Calculated properties

B-terminated MgB₂ (0001) covered by Cd (0001) by r2SCAN+rVV10 => work of separation 2.00 J/m², work of adhesion (at most twice the metal's surface energy) 0.92 J/m², contact angle 0 degrees, spacing 2.17 Å